formula  space group  system  theory  remark  result
SrPb4Te5  Immm  wavelength: 850, thickness: 600, diameter: 5, bias: 1.2, gap: HSE06, bands: hse06  a photodiode's simulation (drift-diffusion, with HSE06's gap and carriers and r2SCAN+rVV10's spectrum)  -  photodetector bandwidth 39.25 GHz; QE (λ = 850 nm) 100 %; bandwidth-efficiency product 39.25 GHz; J_sat 29976.9 A/cm²
ordered Hg0.25Cd0.75Te  No. 115  -  r2SCAN  signs depend on the cell's orientation  second-order nonlinear coefficient d31 -139 pm/V
C15H10AgN5O4  No. 4  -  r2SCAN+rVV10  -  E_above_hull 354 meV/atom; cohesive energy 5.15 eV atom⁻¹; D_calc 1.97 g/cm³
CaLaLuO4  No. 62  -  PBE0  -  mean atomic volume 14.3 A^3/atom
K2LiPuBr6  No. 14  -  r2SCAN+U  -  E_above_hull 24 meV/atom; D_calc 4.16 g/cm³
K2TcI2Cl4  No. 12  -  r2SCAN+rVV10  -  average Bader volume per K atom 22.1 Å3; average Bader volume per Tc atom 13.5 Å3; average Bader volume per I atom 45.1 Å3; average Bader volume per Cl atom 31.2 Å3
Cs2GeCl2Br2  I4/mmm  -  SevenNet-0 (machine-learned potential)  -  mean atomic volume 36.6 A^3/atom
Rb2Cu(H2P2O7)2·2H2O  P-1  -  r2SCAN and HSE06  -  highest polar LO phonon frequency 3620 cm^-1